{"compound": "CsH5I2O6F4", "space_group": "P21/c", "method": "DFT (r2SCAN)", "elastic modulus c11 [GPa]": 52.7, "elastic modulus c12 [GPa]": 8.6, "elastic modulus c13 [GPa]": 14.3, "elastic modulus c22 [GPa]": 29.5, "elastic modulus c23 [GPa]": 12.1, "elastic modulus c33 [GPa]": 26.1}
{"compound": "Mg2Au8Al", "space_group": "No. 71", "method": "DFT (r2SCAN)", "elastic modulus c11 [GPa]": 170, "elastic modulus c12 [GPa]": 97.1, "elastic modulus c13 [GPa]": 91.4, "elastic modulus c22 [GPa]": 141, "elastic modulus c23 [GPa]": 116, "elastic modulus c33 [GPa]": 146}
{"compound": "Ni6CuZn", "space_group": "P-6m2", "method": "DFT (r2SCAN)", "elastic modulus c11 [GPa]": 309, "elastic modulus c12 [GPa]": 167, "elastic modulus c13 [GPa]": 113, "elastic modulus c33 [GPa]": 370, "elastic modulus c44 [GPa]": 63.1}
{"compound": "Zr6GaSn2", "space_group": "No. 189", "method": "DFT (r2SCAN)", "elastic modulus c11 [GPa]": 204, "elastic modulus c12 [GPa]": 74.0, "elastic modulus c13 [GPa]": 79.2, "elastic modulus c33 [GPa]": 155, "elastic modulus c44 [GPa]": 75.2}